Simulation summary

Crystal  Space group  System  Method  Remark  Result
Ba2Ca(BO3)2  C2/m  O vacancy, site 8j at 0.02 0.28 0.27, in the growth that favours it most  r²SCAN with HSE06 band edges  -  formation energy with Fermi level at valence band top (charge +2) -4.63 eV; formation energy with Fermi level at valence band top (charge +1) -1.86 eV; formation energy with Fermi level at valence band top (charge 0) 1.49 eV; formation energy with Fermi level at valence band top (charge -1) 7.00 eV; formation energy with Fermi level at valence band top (charge -2) 13.04 eV
BaZn3Sn4O12  Im-3  O vacancy, at the allowed chemical potentials that minimize its formation energy  r²SCAN with HSE06 band edges  further charges may be stable  formation energy with Fermi level in mid gap -0.73 eV